Calculated properties

## copper germanium sulfide (Cu2GeS3) (space group P31m, no. 157)
r2SCAN meta-GGA results
energy above hull: 114 meV/atom
cohesive energy: 3.73 eV/atom
states at Fermi level: 0.31 per eV per atom
unenhanced Sommerfeld coefficient: 4.38 mJ/(mol K²)
density: 4.43 g/cm³
experiment: Cu2GeS3 (tetragonal): density = 4.45 g/cm³

## HfSiS (space group P4/nmm, no. 129)
r2SCAN meta-GGA results
energy above hull: 0.0 meV/atom
cohesive energy: 5.92 eV/atom
states at Fermi level: 0.12 per eV per atom
unenhanced Sommerfeld coefficient: 0.84 mJ/(mol K²)
density: 7.94 g/cm³
formation energy with spin-orbit coupling: -1.258 eV/atom